At the HSE06 level, Ba2Pu2O7 (Imma) shows a theoretical lowest direct bandgap of 2.71 eV.